DFT results

triclinic LaN3V (space group P1, No. 1) (temperature: 900, carriers: electrons, doping: 19) was studied in r²SCAN, where its longitudinal modulus M passed to AMSET equals 223 GPa.
Within r²SCAN, orthorhombic Ca2Sr5Zn (space group Pbam, No. 55) is found to have a Zn 3d electron count per atom (filled states) of 10 and an occupied Zn 3d band centre relative to EF of -7.09 eV.
Within r²SCAN, a random substitutional alloy of AlxIr1−xF3 (x = 0.5) (space group R-3c, No. 167) is found to have an alloy mixing energy E_mix of 31.0 meV per atom, an interaction parameter Ω of 0.495 eV per shared site, a crystal density of 6.11 g cm⁻³ and a relative volume of mixing ΔV_mix/V_Vegard of -0.9 %.
Within r²SCAN, Mn3Zn (space group P4/mmm) is found to have a bare plasma frequency ωpl of 4.80 eV, a root-mean-square Fermi velocity of 4.85 ×10⁵ m/s, a ρλ of 10.8 ×10⁻¹⁶ Ω m², a ħω_p,min of 4.10 eV, a largest principal value of ωp of 5.12 eV and a figure of merit ρλ along the optimal transport axis of 9.64 ×10⁻¹⁶ Ω m².